Computed values

With r2SCAN, we obtain for the 99Ru Mössbauer spectrum of Y8RuAu2 (C2/m) a Ru Mössbauer isomer shift with respect to ruthenium metal of 0.09 mm/s, a nuclear quadrupole coupling constant of ruthenium of -0.39 mm/s, a principal component of the electric field gradient at the ruthenium site of -5.00 ×10²¹ V/m² and an asymmetry parameter η of the Ru EFG tensor of 0.25.
Calculations on ordered Mg$_{0.5}$Zn$_{0.5}$S (I$\bar{4}$2d) with r2SCAN yield a mean atomic volume of 21.1 Å3/atom.
With HSE06 + spin-orbit coupling, we obtain for antiperovskite SnSr$_3$O (Pm$\bar{3}$m) a S (undoped, τ ∝ 1/DOS, 300 K) of 38 uV/K, a S (undoped, τ ∝ 1/DOS, 600 K) of 27 uV/K and a S (undoped, τ ∝ 1/DOS, 900 K) of 24 uV/K.
Calculations on FeTc2F8 (P-1) with r2SCAN+U yield a calculated energy gap of 1.47 eV.
With r2SCAN, we obtain for thallium copper tantalum sulfide (TlCu$_2$TaS$_4$) (Ama2) a d$_{NN}$(Ta–S) of 2.28 Å, a d$_{NN}$(Cu–S) of 2.32 Å and a d$_{NN}$(Tl–S) of 3.21 Å.
With r2SCAN, we obtain for Hf$_3$CN$_2$ (P$\bar{3}$m1) a density of 13.37 g/cm3, an average distance from each atom to its closest neighbor of 2.262 Å, a cell parameter a of 3.232 Å, a c-axis lattice parameter of 7.899 Å and an avg. NN distance at the Hf site (6 neighbors) of 2.284 Å.
Calculations on ordered Mg$_{0.25}$Zn$_{0.75}$Ni (P4/mmm) with r2SCAN yield a CIELAB lightness of 80, a CIELAB a* of 0.00, a color parameter b* of 14 and a chroma (C*$_{ab}$) of 14.
With r2SCAN, we obtain for Sc$_{12}$C$_5$N (C2/m) a principal component of the electric field gradient at the nitrogen site of 0.49 ×10²¹ V/m², an asymmetry parameter η of the N EFG tensor of 0.00, a N quadrupolar coupling constant C$_Q$ (absolute value) of 0.240 MHz and a highest NQR transition frequency for N of 0.180 MHz.
Calculations on GaAuI$_3$Br (P1) with r2SCAN+rVV10 yield a calculated energy gap of 2.29 eV.
Calculations on SiP (R3m) with rVV10 yield a lowest ω$_{opt}$(Γ) (< 0 if imaginary) of 106.5 cm-1.
Calculations on CeNF (P4/nmm) (temperature: 300 K) with r2SCAN yield a lattice thermal conductivity along the a axis within a single 100 nm grain of 8.0 W/(m·K), a phonon thermal conductivity in the b direction inside one 100 nm grain of 8.0 W/(m·K) and a κ$_L$ ∥ c (within one 100 nm grain) of 3.7 W/(m·K).
With r2SCAN, we obtain for Bi$_2$GeO$_5$ (Cmc2$_1$) (-2% (100) biaxial strain) an E$_{strain}$ of 4.784 meV per atom and an average in-plane stress (tensile positive) of -2.399 GPa.
Calculations on Cd$_5$OS$_4$ (I$\bar{4}$) (temperature: 600, bands: hse06, carriers: electrons, doping: 19) with phonons at Γ and the response to a field (r2SCAN+rVV10) yield a static relative permittivity supplied to AMSET of 9.7 and a polar phonon effective energy ħω_eff of 40 meV.
Calculations on Ag2MnSnS4 (Pmn21) with r2SCAN yield an Ag RMS displacement per axis at 0 K of 0.057 Å, a Mn RMS displacement per axis at 0 K of 0.053 Å, a Sn RMS displacement per axis at 0 K of 0.041 Å and a S RMS displacement per axis at 0 K of 0.056 Å.
With r2SCAN+rVV10, we obtain for magnesium niobium ruthenium selenide (MgNb$_2$Ru$_2$Se$_8$) (C2/m) (NSP calculation) a density of 6.19 g/cm3 and a cohesive energy of 4.66 eV/atom.
With r2SCAN+rVV10, we obtain for Y$_6$GeSe$_4$ (Cmcm) a calculated energy gap of 0.00 eV.
Calculations on the CrB-type tantalum monoboride(010) surface with r2SCAN yield a work function φ of 4.82 eV. Experimentally, TaB (Cmcm) has a work function of 2.89 eV.
With PBEsol+DMFT, we obtain for MnPt$_4$Li$_3$ intermetallic (Pmmm) a maximum dynamically screened moment of a d shell in the paramagnetic state of 3.956 Bohr magnetons and a maximum short-time (τ = 0) d-shell moment of 4.054 Bohr magnetons.
Calculations on a (101)-oriented surface of niobium boride (Nb$_3$B$_4$) (Immm) (B termination above Nb and B) with r2SCAN yield a surface energy γ of 3.41 J m-2.
Calculations on ordered Hf$_{0.25}$Zr$_{0.75}$Pd$_3$ (P4/mmm) with r2SCAN yield a d$_{NN}$(Hf–Pd) of 2.81 Å, a nearest-neighbour Pd–Pd distance of 2.81 Å and a d$_{NN}$(Zr–Pd) of 2.82 Å.
Calculations on BaAsS$_2$ (P2$_1$/c) with r2SCAN+rVV10 yield a barycentre of the filled part of the S 3p band referenced to the valence band edge E$_v$ of -2.56 eV.
Calculations on InBi$_4$ intermetallic (C2/m) with r2SCAN+rVV10 yield an elastic constant C$_{55}$ of 7.1 GPa, an elastic constant C$_{66}$ of 6.0 GPa and an elastic constant C$_{35}$ of -2.8 GPa.
With r2SCAN, we obtain for copper(I) phosphate (Cu$_3$PO$_4$) (I$\bar{4}$2m) (remark: has imaginary modes; may be too low, without LO-TO splitting) a phonon cut-off frequency ν$_{max}$ of 1018 cm-1.
With SCAN, we obtain for Li$_2$KSbS$_4$ (I$\bar{4}$2m) (applied [110]–[001] shear of +4.5%) a calculated energy gap of 2.45 eV.